Computed values

GdThRu6B4 in Pmmm
functional: r²SCAN
unit-cell volume (Z = 1): 160.0 Å³

CIF3 in Cmce
functional: r2SCAN+rVV10
unit-cell volume: 782.8 Å³
number of atoms in the cell: 40
volume per atom: 19.57 Å³

Rb2Hg2SnI4 in I4/mmm
functional: HSE06
unit-cell volume (18 atoms): 756.0 Å³

Cd2PCl in R-3m
functional: PET-OMat-S (machine-learned potential)
unit-cell volume (hexagonal axes): 278.6 Å³
number of formula units Z: 3